Simulation summary

Compound	Symmetry	Theory	Result
Li3Cd28VSe32	#160	r2SCAN+rVV10	unit-cell volume (hexagonal axes, Z = 3) 5347 Å³
Cs2NbO3F	#107	HSE06	unit-cell volume (Z = 2) 264.0 Å³; volume per atom 18.85 Å³
C36 TiCo2	-	r²SCAN	unit-cell volume (Z = 8) 298.8 Å³; volume per atom 12.45 Å³
Sr6As3P	#8	PBEsol	unit-cell volume 620.8 Å³; number of formula units Z 2
BeAl2SiN4	#82	r2SCAN+rVV10	unit-cell volume (Z = 2) 149.1 Å³
PtSi	#186	PBE	unit-cell volume 78.70 Å³; number of formula units Z 2; volume per atom 19.68 Å³
InGaAs2	#160	GFN1-xTB (tight binding)	unit-cell volume (hexagonal axes) 605.2 Å³; number of formula units Z 6
SrGeO3	#2	r²SCAN	unit-cell volume (60 atoms) 904.2 Å³
Na2HgSe2	P3m1	r2SCAN+rVV10	unit-cell volume (5 atoms) 123.2 Å³
In3P2As	Pmn21	PBEsol	unit-cell volume (Z = 2) 315.3 Å³
Sc4Pt4Bi3Sb	#215	BEEF-vdW	unit-cell volume (12 atoms) 279.0 Å³
Sc6AsP3S2	#12	r²SCAN	unit-cell volume 449.8 Å³; number of atoms in the cell 24; volume per atom 18.74 Å³
Cs3AgAuI5	#62	r2SCAN+rVV10	unit-cell volume (Z = 4) 1744 Å³
Hf4Se	Pm-3m	MACE-MPA-0 (machine-learned potential)	unit-cell volume 117.1 Å³; number of formula units Z 1
Rb2CuCl4	P21/c	r2SCAN+rVV10	unit-cell volume (Z = 2) 409.9 Å³
zinc-blende GaSb	F-43m	HSE06	unit-cell volume (Z = 4) 231.4 Å³
CaSn2S3	#139	PBEsol	unit-cell volume 280.8 Å³; number of formula units Z 2
ordered Hg0.75Zn0.25Se0.75Te0.25	#6	PBEsol	unit-cell volume 227.9 Å³; number of atoms in the cell 8
KTlMnSnI6	#146	LDA	unit-cell volume (hexagonal axes, 30 atoms) 1096 Å³
C14 ScFe2	-	MACE-MPA-0 (machine-learned potential)	unit-cell volume (Z = 4) 172.4 Å³; volume per atom 14.36 Å³
CsMgBi	#129	r²SCAN	unit-cell volume 232.1 Å³; number of formula units Z 2
K	Im-3m	r2SCAN+SOC	unit-cell volume 152.6 Å³; number of atoms in the cell 2; volume per atom 76.30 Å³
YB6	#221	PET-OMat-S (machine-learned potential)	unit-cell volume 68.87 Å³; number of formula units Z 1
ordered Mg2Sn0.25Si0.75	#221	PET-OMAD-S (machine-learned potential)	unit-cell volume 265.5 Å³; number of atoms in the cell 12